First-principles data

r2SCAN+rVV10 predicts that Cs2Hg2BiSb [Imm2, orthorhombic] has a cell volume V of 487.9 Å³ and a number of atoms in the cell of 12.